Simulation summary

Formula & Space group & Functional & Volume of the unit cell (Z = 1) [Å³] \\
\hline
BaRh$_{3}$Sn$_{2}$ & P6/mmm & r2SCAN+SOC & 126.7 \\